Computed values

Task: estimate the HSE result for AlB2N2P (space group Imm2) (remark: doubtful: it includes the strain energy of another functional's geometry).
Answer: formation energy -0.6 eV per atom

Task: estimate the r²SCANh result for LaZrSbO₆ (space group P312, No. 149).
Answer: formation energy -2.9 eV per atom